Computed values

We ran HSE06 on conduction electrons in terbium oxychloride in P4/nmm and found that its highest power factor over relaxation time (with a coefficient of at least 100 microvolt per K, 300 K) is 3.0 ×10¹⁰ W/(m K² s).

We ran r2SCAN with spin–orbit coupling on conduction electrons in Sr$_{4}$BiNTe in I4mm (remark: The undoped crystal's own electrons and holes change the coefficient by 10 μV/K or more up to 10¹⁸ per cm³ at 900 K, and the second set's often at heavier doping and lower temperature too. Those values hang on the gap, and on giving electrons and holes the same relaxation time. r2SCAN usually makes a gap too narrow. HSE06 gives these bands a gap of 0.94 eV) and found that its highest power factor over relaxation time (300 K) is 2.8 ×10¹⁰ W/(m K² s), its highest power factor over relaxation time (600 K) is 7.6 ×10¹⁰ W/(m K² s) and its highest power factor over relaxation time (900 K) is 14 ×10¹⁰ W/(m K² s).

When conduction electrons in Ba$_{2}$ZnSbN in P2$_{1}$/m is calculated with HSE06 with spin–orbit coupling, the highest power factor over relaxation time (300 K) is 13 ×10¹⁰ W/(m K² s), the highest power factor over relaxation time (600 K) is 29 ×10¹⁰ W/(m K² s) and the highest power factor over relaxation time (900 K) is 43 ×10¹⁰ W/(m K² s).

We ran HSE06 with spin–orbit coupling on electrons in Ba3Ga4O9 in P-1 and found that its highest power factor over relaxation time (300 K) is 2.6 ×10¹⁰ W/(m K² s), its highest power factor over relaxation time (600 K) is 7.2 ×10¹⁰ W/(m K² s) and its highest power factor over relaxation time (900 K) is 13 ×10¹⁰ W/(m K² s).

When conduction electrons in YAuPb in F$\bar{4}$3m is calculated with r2SCAN with spin–orbit coupling (remark: The undoped crystal's own electrons and holes change the coefficient by 10 μV/K or more up to 10²⁰ per cm³ at 300 K, up to 10²⁰ at 600 K and up to 10²⁰ at 900 K, and the second set's often at heavier doping and lower temperature too. Those values hang on the overlap, and on giving electrons and holes the same relaxation time. r2SCAN can close a real gap. HSE06 gives these bands no gap), the highest power factor over relaxation time (300 K) is 12 ×10¹⁰ W/(m K² s), the highest power factor over relaxation time (600 K) is 39 ×10¹⁰ W/(m K² s) and the highest power factor over relaxation time (900 K) is 77 ×10¹⁰ W/(m K² s).

When conduction electrons in CsCl-type cesium bromide is calculated with r2SCAN with spin–orbit coupling, the highest power factor over relaxation time (300 K) is 9.8 ×10¹⁰ W/(m K² s), the highest power factor over relaxation time (600 K) is 27 ×10¹⁰ W/(m K² s) and the highest power factor over relaxation time (900 K) is 51 ×10¹⁰ W/(m K² s).

We ran HSE06 with spin–orbit coupling on holes in PtIn6Ga2O8 in Fm-3m and found that its highest power factor over relaxation time (300 K) is 16 ×10¹⁰ W/(m K² s), its highest power factor over relaxation time (600 K) is 18 ×10¹⁰ W/(m K² s) and its highest power factor over relaxation time (900 K) is 18 ×10¹⁰ W/(m K² s).

When hole carriers in NiAs-type magnesium selenide is calculated with HSE06 with spin–orbit coupling, the highest power factor over relaxation time (300 K) is 8.7 ×10¹⁰ W/(m K² s), the highest power factor over relaxation time (600 K) is 25 ×10¹⁰ W/(m K² s) and the highest power factor over relaxation time (900 K) is 47 ×10¹⁰ W/(m K² s).

We ran HSE06 with spin–orbit coupling on hole carriers in AgSeF$_{5}$ in Cc (remark: The holes are so heavy that they may hop rather than move in bands, which the calculation assumes) and found that its highest power factor over relaxation time (300 K) is 7.5 ×10¹⁰ W/(m K² s).

When electrons in PtP2O6F2 in P-3 is calculated with HSE06 with spin–orbit coupling (remark: The electrons are so heavy that they may hop rather than move in bands, which the calculation assumes), the highest power factor over relaxation time (300 K) is 11 ×10¹⁰ W/(m K² s), the highest power factor over relaxation time (600 K) is 9.9 ×10¹⁰ W/(m K² s) and the highest power factor over relaxation time (900 K) is 8.3 ×10¹⁰ W/(m K² s).

When holes in InAl2As3 in Cc is calculated with r2SCAN with spin–orbit coupling, the highest power factor over relaxation time (with a coefficient of at least 100 microvolt per K, 300 K) is 8.4 ×10¹⁰ W/(m K² s) and the highest power factor over relaxation time (with a coefficient of at least 100 microvolt per K, 600 K) is 33 ×10¹⁰ W/(m K² s).

We ran r2SCAN with spin–orbit coupling on holes in monoclinic IrBi₂ in No. 14 (remark: The undoped crystal's own electrons and holes change the coefficient by 10 μV/K or more up to 10²⁰ per cm³ at 300 K, up to 10²⁰ at 600 K and up to 10²¹ at 900 K, and the second set's often at heavier doping and lower temperature too. Those values, of which some even have their sign reversed, hang on the overlap, and on giving electrons and holes the same relaxation time. HSE06 gives these bands a gap of 0.07 eV) and found that its highest power factor over relaxation time (300 K) is 19 ×10¹⁰ W/(m K² s), its highest power factor over relaxation time (600 K) is 45 ×10¹⁰ W/(m K² s) and its highest power factor over relaxation time (900 K) is 56 ×10¹⁰ W/(m K² s).

When conduction electrons in Hf$_{3}$SnO$_{8}$ in P2 is calculated with HSE06 with spin–orbit coupling, the highest power factor over relaxation time (300 K) is 4.5 ×10¹⁰ W/(m K² s), the highest power factor over relaxation time (600 K) is 14 ×10¹⁰ W/(m K² s) and the highest power factor over relaxation time (900 K) is 25 ×10¹⁰ W/(m K² s).

We ran HSE06 with spin–orbit coupling on hole carriers in CuNb$_{13}$O$_{33}$ in C2/m (remark: The holes are so heavy that they may hop rather than move in bands, which the calculation assumes) and found that its highest power factor over relaxation time (300 K) is 2.8 ×10¹⁰ W/(m K² s), its highest power factor over relaxation time (600 K) is 3.6 ×10¹⁰ W/(m K² s) and its highest power factor over relaxation time (900 K) is 3.8 ×10¹⁰ W/(m K² s).

We ran r2SCAN with spin–orbit coupling on hole carriers in zavaritskite (bismuth oxyfluoride) in P4/nmm and found that its highest power factor over relaxation time (300 K) is 13 ×10¹⁰ W/(m K² s), its highest power factor over relaxation time (600 K) is 32 ×10¹⁰ W/(m K² s) and its highest power factor over relaxation time (900 K) is 48 ×10¹⁰ W/(m K² s).

When conduction electrons in Na$_{2}$S$_{4}$O$_{6}$·2H$_{2}$O in C2 is calculated with HSE06 with spin–orbit coupling, the highest power factor over relaxation time (300 K) is 22 ×10¹⁰ W/(m K² s), the highest power factor over relaxation time (600 K) is 28 ×10¹⁰ W/(m K² s) and the highest power factor over relaxation time (900 K) is 31 ×10¹⁰ W/(m K² s).

We ran r2SCAN with spin–orbit coupling on conduction electrons in cesium tellurite in P321 and found that its highest power factor over relaxation time (300 K) is 10 ×10¹⁰ W/(m K² s), its highest power factor over relaxation time (600 K) is 18 ×10¹⁰ W/(m K² s) and its highest power factor over relaxation time (900 K) is 20 ×10¹⁰ W/(m K² s).

When conduction electrons in CdSnSbAs in I2$_{1}$2$_{1}$2$_{1}$ is calculated with HSE06 with spin–orbit coupling, the highest power factor over relaxation time (300 K) is 0.93 ×10¹⁰ W/(m K² s), the highest power factor over relaxation time (600 K) is 5.0 ×10¹⁰ W/(m K² s) and the highest power factor over relaxation time (900 K) is 12 ×10¹⁰ W/(m K² s).

We ran r2SCAN with spin–orbit coupling on conduction electrons in ordered Ga$_{0.25}$Al$_{0.75}$N in Pm and found that its highest power factor over relaxation time (300 K) is 2.2 ×10¹⁰ W/(m K² s), its highest power factor over relaxation time (600 K) is 6.1 ×10¹⁰ W/(m K² s) and its highest power factor over relaxation time (900 K) is 11 ×10¹⁰ W/(m K² s).

We ran r2SCAN with spin–orbit coupling on conduction electrons in Ba$_{4}$InTaO$_{8}$ in Cmmm and found that its highest power factor over relaxation time (300 K) is 6.9 ×10¹⁰ W/(m K² s), its highest power factor over relaxation time (600 K) is 20 ×10¹⁰ W/(m K² s) and its highest power factor over relaxation time (900 K) is 30 ×10¹⁰ W/(m K² s).

When electrons in Ba4YCuW2O12 in P4/mmm is calculated with HSE06 with spin–orbit coupling, the highest power factor over relaxation time (300 K) is 7.0 ×10¹⁰ W/(m K² s), the highest power factor over relaxation time (600 K) is 13 ×10¹⁰ W/(m K² s) and the highest power factor over relaxation time (900 K) is 19 ×10¹⁰ W/(m K² s).

When conduction electrons in dmitryivanovite (monocalcium aluminate) is calculated with r2SCAN with spin–orbit coupling, the highest power factor over relaxation time (300 K) is 2.7 ×10¹⁰ W/(m K² s), the highest power factor over relaxation time (600 K) is 7.6 ×10¹⁰ W/(m K² s) and the highest power factor over relaxation time (900 K) is 14 ×10¹⁰ W/(m K² s).

We ran HSE06 on electrons in PrCuSn in P63/mmc and found that its highest power factor over relaxation time (300 K) is 1.9 ×10¹⁰ W/(m K² s), its highest power factor over relaxation time (600 K) is 5.9 ×10¹⁰ W/(m K² s) and its highest power factor over relaxation time (900 K) is 11 ×10¹⁰ W/(m K² s).

When conduction electrons in ordered Mg$_{0.5}$Hg$_{0.5}$S in P3m1 is calculated with r2SCAN with spin–orbit coupling, the highest power factor over relaxation time (300 K) is 1.6 ×10¹⁰ W/(m K² s), the highest power factor over relaxation time (600 K) is 4.3 ×10¹⁰ W/(m K² s) and the highest power factor over relaxation time (900 K) is 7.7 ×10¹⁰ W/(m K² s).

We ran r2SCAN with spin–orbit coupling on conduction electrons in zirconium pyroarsenate in C2/c and found that its highest power factor over relaxation time (300 K) is 12 ×10¹⁰ W/(m K² s), its highest power factor over relaxation time (600 K) is 27 ×10¹⁰ W/(m K² s) and its highest power factor over relaxation time (900 K) is 34 ×10¹⁰ W/(m K² s).

We ran HSE06 with spin–orbit coupling on conduction electrons in Mg$_{2}$Cd$_{2}$TeSe$_{3}$ in C2 and found that its highest power factor over relaxation time (300 K) is 1.7 ×10¹⁰ W/(m K² s), its highest power factor over relaxation time (600 K) is 4.6 ×10¹⁰ W/(m K² s) and its highest power factor over relaxation time (900 K) is 8.2 ×10¹⁰ W/(m K² s).

We ran r2SCAN with spin–orbit coupling on conduction electrons in strontium metavanadate in P$\bar{3}$1m and found that its highest power factor over relaxation time (300 K) is 22 ×10¹⁰ W/(m K² s), its highest power factor over relaxation time (600 K) is 41 ×10¹⁰ W/(m K² s) and its highest power factor over relaxation time (900 K) is 53 ×10¹⁰ W/(m K² s).

We ran r2SCAN with spin–orbit coupling on conduction electrons in Ag$_{3}$VS$_{4}$ in Pmn2$_{1}$ (remark: The undoped crystal's own electrons and holes change the coefficient by 10 μV/K or more up to 10¹⁸ per cm³ at 600 K and up to 10¹⁹ at 900 K, and the second set's often at heavier doping and lower temperature too. Those values, of which some even have their sign reversed, hang on the gap, and on giving electrons and holes the same relaxation time. r2SCAN usually makes a gap too narrow. HSE06 gives these bands a gap of 1.38 eV) and found that its highest power factor over relaxation time (300 K) is 17 ×10¹⁰ W/(m K² s), its highest power factor over relaxation time (600 K) is 23 ×10¹⁰ W/(m K² s) and its highest power factor over relaxation time (900 K) is 24 ×10¹⁰ W/(m K² s).

We ran r2SCAN with spin–orbit coupling on electrons in Li3DySb2 in P-3m1 (remark: The undoped crystal's own electrons and holes change the coefficient by 10 μV/K or more up to 10²⁰ per cm³ at 300 K, up to 10²⁰ at 600 K and up to 10²⁰ at 900 K, and the second set's often at heavier doping and lower temperature too. Those values hang on the overlap, and on giving electrons and holes the same relaxation time. r2SCAN can close a real gap. In the DFT code and without spin-orbit coupling, HSE06 gives these bands a gap of 0.12 eV) and found that its highest power factor over relaxation time (with a coefficient of at least 100 microvolt per K, 600 K) is 32 ×10¹⁰ W/(m K² s).

We ran r2SCAN with spin–orbit coupling on conduction electrons in BaSrNF in R3m and found that its highest power factor over relaxation time (300 K) is 14 ×10¹⁰ W/(m K² s), its highest power factor over relaxation time (600 K) is 41 ×10¹⁰ W/(m K² s) and its highest power factor over relaxation time (900 K) is 72 ×10¹⁰ W/(m K² s).

We ran r2SCAN with spin–orbit coupling on hole carriers in ordered Mg$_{0.5}$Hg$_{0.5}$Se in Cm (remark: The undoped crystal's own electrons and holes change the coefficient by 10 μV/K or more up to 10¹⁸ per cm³ at 900 K, and the second set's often at heavier doping and lower temperature too. Those values hang on the gap, and on giving electrons and holes the same relaxation time. r2SCAN usually makes a gap too narrow. HSE06 gives these bands a gap of 1.43 eV) and found that its highest power factor over relaxation time (300 K) is 7.5 ×10¹⁰ W/(m K² s), its highest power factor over relaxation time (600 K) is 22 ×10¹⁰ W/(m K² s) and its highest power factor over relaxation time (900 K) is 38 ×10¹⁰ W/(m K² s).

We ran r2SCAN with spin–orbit coupling on hole carriers in neodymium oxysulfide in P$\bar{3}$m1 and found that its highest power factor over relaxation time (with a coefficient of at least 100 microvolt per K, 300 K) is 9.8 ×10¹⁰ W/(m K² s).